Computed values

Hf2BiNaO6 [P4/mmm] | SevenNet-0+D3(BJ) (machine-learned potential) | conventional cell volume: 136.1 Å³ | number of formula units Z: 1 | volume per atom: 13.61 Å³